rVV10 run on triclinic CoSb2F12 (P-1) finished: volume of the unit cell = 201.5 Å³, number of atoms in the cell = 15, volume per atom = 13.44 Å³
PET-OMat-S (machine-learned potential) run on cubic CoNi3Si8 (Pm-3m) finished: volume of the unit cell = 157.2 Å³, number of atoms in the cell = 12, volume per atom = 13.10 Å³
MACE-MPA-0 (machine-learned potential) run on Sc2SiSe (R-3m) finished: volume of the unit cell (hexagonal axes) = 245.9 Å³, number of atoms in the cell = 12
MACE-MPA-0 (machine-learned potential) run on tetragonal GeBi2Te4 (I-4m2) finished: volume of the unit cell = 474.5 Å³, number of formula units Z = 2
r2SCAN run on monoclinic NaHoP2O7 (P21/c) finished: volume of the unit cell = 607.6 Å³, number of atoms in the cell = 44
r²SCAN+rVV10 run on trigonal Pa3IBr7 (P3m1) finished: volume of the unit cell (11 atoms) = 350.6 Å³
PBEsol run on tetragonal Pb2TeSe (P4/mmm) finished: volume of the unit cell = 124.4 Å³, number of formula units Z = 1
PBEsol run on orthorhombic SrSnF6 (Immm) finished: volume of the unit cell (16 atoms) = 335.1 Å³, volume per atom = 20.95 Å³
PBEsol run on orthorhombic KNaMgCdBi2 (Pmm2) finished: volume of the unit cell = 185.3 Å³, number of atoms in the cell = 6
HSE06 run on tetragonal Mg4Cu3In (P4/mmm) finished: volume of the unit cell = 139.2 Å³, number of formula units Z = 1, volume per atom = 17.41 Å³
PBE+D3 run on alpha-As2Te3 (C2/m) finished: volume of the unit cell = 549.8 Å³, number of atoms in the cell = 20, volume per atom = 27.49 Å³
GFN1-xTB (tight binding) run on monoclinic W2SSe3 (C2/m) finished: volume of the unit cell = 441.0 Å³, number of atoms in the cell = 24